Computed values

Compound	Symmetry	Theory	Density of states at the Fermi level with spin-orbit coupling [per eV per atom]
hexagonal Ga3Bi	P63/mmc, #194	r²SCAN	0.39
orthorhombic ZnPd2AuO6	Cmmm, #65	r²SCAN	0.13